Computed values

BaLa4Cr4TiO15 (Cmmm, orthorhombic) by r2SCAN+U => per-atom electron population of the occupied Cr(3d) states 4.1, occupied Cr 3d band center relative to the valence band maximum -2.49 eV, per-atom electron population of the occupied Ti(3d) states 1.9, occupied Ti 3d band center relative to the valence band maximum -4.49 eV, per-atom electron population of the occupied O(2p) states 5.0, occupied O 2p band center relative to the valence band maximum -3.42 eV
ZnScInO4 (Imma, orthorhombic) by r2SCAN => per-atom electron population of the occupied Zn(3d) states 9.9, occupied Zn 3d band center relative to the valence band maximum -4.01 eV, per-atom electron population of the occupied Sc(3d) states 1.2, occupied Sc 3d band center relative to the valence band maximum -2.45 eV, per-atom electron population of the occupied In(5s) states 0.5, occupied In 5s band center relative to the valence band maximum -4.59 eV